formula; symmetry; case; theory; remark; result
triclinic Na2HPO4·H2O; P-1, triclinic; electron carriers; HSE06 + SOC; -; "thermoelectric power at 900 K and a carrier density of 1e+18 cm⁻³ -548 uV/K; thermoelectric power at 900 K and a carrier density of 1e+19 cm⁻³ -351 uV/K; thermoelectric power at 900 K and a carrier density of 1e+20 cm⁻³ -166 uV/K"
Ca2Bi2O7; Imma; holes; r2SCAN + SOC; The undoped crystal's own electrons and holes change the coefficient by 10 μV/K or more up to 10¹⁹ per cm³ at 900 K, and the second set's often at heavier doping and lower temperature too. Those values, of which some even have their sign reversed, hang on the gap, and on giving electrons and holes the same relaxation time. r2SCAN usually makes a gap too narrow. HSE06 gives these bands a gap of 1.93 eV; "thermoelectric power at 900 K and a carrier density of 1e+18 cm⁻³ -89 uV/K; thermoelectric power at 900 K and a carrier density of 1e+19 cm⁻³ 613 uV/K; thermoelectric power at 900 K and a carrier density of 1e+20 cm⁻³ 443 uV/K; thermoelectric power at 900 K and a carrier density of 1e+21 cm⁻³ 245 uV/K"
cubic BaSrInNbO6; F-43m, cubic; electron carriers; HSE06 + SOC; -; "thermoelectric power at 900 K and a carrier density of 1e+18 cm⁻³ -864 uV/K; thermoelectric power at 900 K and a carrier density of 1e+19 cm⁻³ -666 uV/K; thermoelectric power at 900 K and a carrier density of 1e+20 cm⁻³ -468 uV/K; thermoelectric power at 900 K and a carrier density of 1e+21 cm⁻³ -270 uV/K"
monoclinic sodium gallium chromium oxide (NaGaCr2O8); C2/m, monoclinic; electron carriers; HSE06 + SOC; -; "thermoelectric power at 900 K and a carrier density of 1e+18 cm⁻³ -796 uV/K; thermoelectric power at 900 K and a carrier density of 1e+19 cm⁻³ -598 uV/K; thermoelectric power at 900 K and a carrier density of 1e+20 cm⁻³ -400 uV/K; thermoelectric power at 900 K and a carrier density of 1e+21 cm⁻³ -203 uV/K"